With DFT-PBEsol, we obtain for orthorhombic AlSc4N5 [#71] a volume of the unit cell of 213.5 Å³ and a number of formula units Z of 2.

Calculations on tetragonal In2MgSe4 [#111] with DFT-PBEsol yield a volume of the unit cell of 194.9 Å³ and a number of formula units Z of 1.

With r2SCAN+U, we obtain for LiNiO2 [P21/c] a volume of the unit cell (16 atoms) of 132.2 Å³.

With DFT (r2SCAN), we obtain for orthorhombic AgAu2SrGe [#44] a volume of the unit cell of 222.4 Å³, a number of atoms in the cell of 10 and a volume per atom of 22.24 Å³.

With rev-vdW-DF2, we obtain for S [P3221] (remark: doubtful: it relaxed to a cell whose proportions differ from the given one's by over 8%) a volume of the unit cell of 213.7 Å³ and a number of atoms in the cell of 9.

With r2SCAN+U, we obtain for monoclinic Fe2Ba3O8 [#12] a volume of the unit cell of 405.6 Å³, a number of atoms in the cell of 26 and a volume per atom of 15.60 Å³.

Calculations on orthorhombic Al3Cu3Co2 [#47] with DFT-PBEsol yield a volume of the unit cell (Z = 1) of 94.97 Å³ and a volume per atom of 11.87 Å³.

With DFT (r2SCAN), we obtain for hexagonal ThCdF6 [#187] a volume of the unit cell (8 atoms) of 101.9 Å³.